First-principles data

Within r2SCAN+rVV10, orthorhombic Hf₄Zr₂FeAs₂ in #38 is found to have a unit cell volume of 336.1 Å³ and a number of atoms in the cell of 18.

Within r²SCAN, rhombohedral Nd₂Fe₁₅Al₂ in #166 is found to have a unit cell volume (hexagonal axes, 57 atoms) of 819.1 Å³ and a volume per atom of 14.37 Å³.

Within r2SCANh, monoclinic LiLa₃Ti₂O₉ in #14 is found to have a unit cell volume of 728.4 Å³, a number of formula units Z of 4 and a volume per atom of 12.14 Å³.

Rb4PbCu3F12 in Im-3m was studied in r2SCAN+U, where its unit cell volume (40 atoms) equals 618.4 Å³.

Within r²SCAN, orthorhombic Mn₅Fe₅Si₆ in #38 is found to have a unit cell volume of 384.6 Å³, a number of atoms in the cell of 32 and a volume per atom of 12.02 Å³.

Within r2SCAN+U+rVV10, VSbO4Se in P21 is found to have a unit cell volume of 967.4 Å³, a number of formula units Z of 10 and a volume per atom of 13.82 Å³.

Within DFT-LDA, Sc2ZrN2 in R-3m is found to have a unit cell volume (hexagonal axes, 15 atoms) of 207.3 Å³.

tetragonal Mo₈Pd in #139 was studied in GGA-PBEsol, where its unit cell volume (18 atoms) equals 276.1 Å³ and its volume per atom equals 15.34 Å³.

Within PBEsol+D3, Cs3F2Br in P-3m1 is found to have a unit cell volume (Z = 1) of 184.1 Å³.

Within GGA-PBEsol, Ba2Pd in I4/mmm is found to have a unit cell volume (6 atoms) of 223.5 Å³ and a volume per atom of 37.26 Å³.

Within r²SCAN, antifluorite Mg2Ge in Fm-3m is found to have a unit cell volume of 258.1 Å³, a number of atoms in the cell of 12 and a volume per atom of 21.51 Å³.

tetragonal CuGa₂AsTe₂ in #119 was studied in r2SCAN+rVV10, where its unit cell volume (Z = 2) equals 304.4 Å³.

Within r²SCAN, orthorhombic LuAP (LuAlO₃) in #26 is found to have a unit cell volume of 107.4 Å³, a number of formula units Z of 2 and a volume per atom of 10.74 Å³.

tetragonal TiMnIrRu in #131 was studied in GGA-PBEsol, where its unit cell volume equals 109.7 Å³ and its number of atoms in the cell equals 8.

Within r²SCAN, monoclinic Nb₂TiMoS₈ in #6 is found to have a unit cell volume (12 atoms) of 229.2 Å³.

KTe in P-62m was studied in GGA-PBEsol, where its unit cell volume equals 498.1 Å³ and its number of atoms in the cell equals 12.